{"compound": "Ca3Pd20Ge6", "space_group": "Fm-3m, no. 225", "method": "r2SCAN meta-GGA", "unit cell volume (Z = 4) [Å³]": 1917}
{"compound": "NbRe47", "space_group": "P-62m, no. 189", "method": "r2SCAN meta-GGA", "unit cell volume (Z = 1) [Å³]": 709.9}